Simulation summary

Within r²SCAN+rVV10 shifted to the HSE06 gap, rhombohedral CrFrTe2 [R3m, No. 160] is found to have a refractive index at 589 nm (across c) of 3.12 and a refractive index at 589 nm (along c) of 3.40.

MnSe2O5 [C2/c] was studied in r²SCAN+U shifted to the HSE06 gap, where its refractive index at 589 nm (perpendicular to the ab plane) equals 1.83, its refractive index at 589 nm (along b) equals 2.04 and its refractive index at 589 nm (along a) equals 2.09.

NaYZn2F8 [I422] was studied in r²SCAN shifted to the HSE06 gap, where its refractive index at 589 nm (across c) equals 1.49 and its refractive index at 589 nm (along c) equals 1.50.

Within r²SCAN+rVV10 shifted to the HSE06 gap, monoclinic AlKS2 [C2/c, No. 15] is found to have a refractive index at 589 nm (along b) of 1.93, a refractive index at 589 nm (nearly perpendicular to the bc plane) of 1.95 and a refractive index at 589 nm (at 7° from c) of 2.02.

Within r²SCAN shifted to the HSE06 gap, HfB2O5 [P21/c] is found to have a refractive index at 589 nm (at 27° from a) of 1.90, a refractive index at 589 nm (along b) of 1.91 and a refractive index at 589 nm (at 26° from c) of 1.92.

Within r²SCAN shifted to the HSE06 gap, Na4(O2)F5 [C2/m] is found to have a refractive index at 589 nm (along b) of 1.74, a refractive index at 589 nm (at 19° from a) of 1.88 and a refractive index at 589 nm (at 49° from c) of 2.14.

monoclinic PS2 [P2_1, No. 4] was studied in r²SCAN+rVV10 shifted to the HSE06 gap, where its refractive index at 589 nm (at 5° from a) equals 2.73, its refractive index at 589 nm (along b) equals 2.77 and its refractive index at 589 nm (nearly perpendicular to the ab plane) equals 2.85.

orthorhombic CrFr2Se2 [Ibam, No. 72] was studied in r²SCAN+rVV10 shifted to the HSE06 gap, where its refractive index at 589 nm (along a) equals 2.19, its refractive index at 589 nm (along b) equals 2.33 and its refractive index at 589 nm (along c) equals 2.34.

Within r²SCAN+rVV10 shifted to the HSE06 gap, K2UOSe3 [Immm] is found to have a refractive index at 589 nm (along a) of 2.81, a refractive index at 589 nm (along b) of 2.19 and a refractive index at 589 nm (along c) of 3.70.

monoclinic WVCa2O6 [P2_1/c, No. 14] was studied in r²SCAN+U shifted to the HSE06 gap, where its refractive index at 589 nm (along b) equals 2.04, its refractive index at 589 nm (at 5° from a) equals 1.97 and its refractive index at 589 nm (nearly perpendicular to the ab plane) equals 3.53.

monoclinic CuLiKF6 [C2/m, No. 12] was studied in r²SCAN shifted to the HSE06 gap, where its refractive index at 589 nm (nearly perpendicular to the ab plane) equals 0.64, its refractive index at 589 nm (along b) equals 2.10 and its refractive index at 589 nm (at 5° from a) equals 2.26.

monoclinic TiP4O12 [C2/c, No. 15] was studied in r²SCAN shifted to the HSE06 gap, where its refractive index at 589 nm (at 47° from c) equals 1.71, its refractive index at 589 nm (along b) equals 1.73 and its refractive index at 589 nm (at 20° from a) equals 1.84.